Calculated properties

Crystal & Space group & Method & Result \\
\hline
monoclinic TiSe$_2$ (titanium selenide) & C2/m, no. 12 & PBE+D3(BJ) & volume of the unit cell 123.0 Å³; number of atoms in the cell 6 \\
cubic intermetallic La$_2$InCu & Fm$\bar{3}$m, no. 225 & hybrid DFT (HSE06) & volume of the unit cell (16 atoms) 461.7 Å³ \\